Computed values

Formula; Symmetry; System; Method; Remark; Result
HgMg2S3; Fdd2, #43; Hg vacancy defect, growth conditions giving the lowest defect formation energy; r2SCAN with HSE06 band edges; further charges may be stable; "formation energy at the VBM for charge state +4 0.28 eV; formation energy at the VBM for charge state +3 0.53 eV; formation energy at the VBM for charge state +2 0.74 eV; formation energy at the VBM for charge state +1 2.01 eV; formation energy at the VBM for charge state 0 2.66 eV; formation energy at the VBM for charge state -1 3.49 eV"
AlB5P5As; Pm, #6; uniaxial [010] strain of +2%; PET-OMat-S (machine-learned potential); without LO-TO splitting; highest optical phonon frequency at Γ 742 cm-1
MnO2; P4_2/m, #84; -; r2SCAN+U; -; "average on-site IFC (Mn) 461 N/m; average on-site IFC (O) 258 N/m"
Mg2CaAt6; C2/m, #12; -; r2SCAN+rVV10; -; "energy above the hull (EAH) 10 meV atom⁻¹; ρ 6.31 g/cc; E_form (SOC) -1.015 eV per atom"
c-BN; -; uniaxial [001] strain of -1%; DFT (PBEsol); -; "strain energy 1.399 meV atom⁻¹; uniaxial tensile stress (negative in compression) -7.217 GPa"
Sr6Te3SeS2; C2/m, #12; at a temperature of 600 K; r2SCAN+rVV10; -; "lattice thermal conductivity along the a axis 2.2 W/m-K; LTC along the b-axis 2.0 W/m-K; c-axis phonon thermal conductivity kph 2.4 W/m-K"
Nb5Ge3; I4/mcm; -; r2SCAN meta-GGA; -; "average linear coefficient of thermal expansion (CTE) at 1000 K 8.4 ppm/°C; average linear coefficient of thermal expansion (CTE) at 1300 K 8.4 ppm/°C"
PtLaAs; I4_1md, #109; -; DFT (PBEsol); -; mean density of states in a window of roughly ±0.2 eV centred on EF 0.486 states/eV per atom
YNbN2; R-3m; -; DFT-LDA; -; "bulk resistivity × MFP, basal plane 8.949 10⁻¹⁶ Ω m²; bulk resistivity × MFP, c direction 16.13 10⁻¹⁶ Ω m²"
Ga2InTe3; C2/m, #12; -; r2SCAN+rVV10; -; me* 0.31 m_0
Sc2InGaO6; R3; neutral Sc vacancy (site 2 of 2), 40-atom cell; HSEsol; -; "computed largest spacing between adjacent energy levels near the Fermi level 2.667 eV; computed energy gap between occupied and unoccupied states 1.421 eV; total spin moment ms of the cell 3 μB; largest single-site spin moment (m_max) 0.689 μB"
Lu3Ni2Au; P4/mmm; -; DFT (PBEsol); -; ΔEf -0.6 eV per atom
BiY6O12; R-3, #148; uniaxial [0001] strain of -2.4%; LDA (VWN); -; mean density of states in a window of roughly ±0.4 eV centred on EF 0.574 states/eV per atom
ordered Mg0.75Zn0.25Au; P4/mmm, #123; -; r2SCAN meta-GGA; -; "11 component of the elastic stiffness tensor in Voigt notation 115 GPa; 12 component of the elastic stiffness tensor in Voigt notation 94.5 GPa; 13 component of the elastic stiffness tensor in Voigt notation 92.1 GPa; 33 component of the elastic stiffness tensor in Voigt notation 117 GPa; 44 component of the elastic stiffness tensor in Voigt notation 54.7 GPa; 66 component of the elastic stiffness tensor in Voigt notation 57.7 GPa"
ordered Hf0.5Zr0.5WC2(010) slab; C2/m, #12; 7.9 Å thin film; r2SCAN meta-GGA; -; mean density of states in a window of roughly ±0.2 eV centred on EF 0.416 states/eV per atom
Zn2Au; P-62m, #189; -; r2SCAN meta-GGA; -; "ρ 11.59 g/cc; decomposition energy (negative if stable) 29 meV atom⁻¹; crystal binding energy relative to isolated atoms 2.29 eV per atom; DOS(EF) 0.23 per eV per atom"
SrTi3O7; P21/m; +2% uniaxial strain along [100], other dimensions held; DFT (PBEsol); -; me* 1.55 m_0
NdHg(110) on a LaOCl(001) substrate; -; -; r2SCAN+rVV10; this method failed a lab check: work of separation; W_sep 0.505 J/m^2
C16H18Br2N2Zn; P2_1/m, #11; -; r2SCAN+rVV10 shifted to the HSE06 gap; -; "n∞ 1.84; optical dielectric constant 3.38; refractive index at 589 nm 1.96; birefringence in the long-wavelength limit 0.461; optical birefringence at 589 nm 0.673; direct absorption onset at α = 1 μm⁻¹ 3.07 eV"
Al5Pt4La2; Fmmm, #69; -; r2SCAN meta-GGA; -; "distance between the nearest platinum and aluminum atoms 2.50 Å; distance between the nearest lanthanum and platinum atoms 3.17 Å"
BiVO5P; P-1, #2; -; r2SCAN+U shifted to the HSE06 gap; -; "n∞ 2.04; optical dielectric constant 4.15; refractive index at 589 nm 2.21; birefringence in the long-wavelength limit 0.096; optical birefringence at 589 nm 0.230; direct absorption onset at α = 1 μm⁻¹ 2.26 eV"
La2IrSn8; Cmmm; Al substituting for Sn (site 2 of 3), 1 in 24; r2SCAN meta-GGA; -; "cell parameter a 6.721 Å; unit-cell parameter b 6.722 Å; length of lattice vector c 12.45 Å; average distance from the impurity site to the 12 nearest atoms 3.303 Å; ΔV/V (per-atom volumes) -0.881 %"
Pt3Ca5(100) slab; I4/mcm, #140; Ca termination above Pt; r2SCAN meta-GGA; -; half the trace of the surface stress tensor (tensile positive) -0.3 N/m
Pt2Sr3P4; C2/m, #12; -; r2SCAN meta-GGA; -; "reflectance trough wavelength 680 nm; reflectance R(λ_dip) 32 %"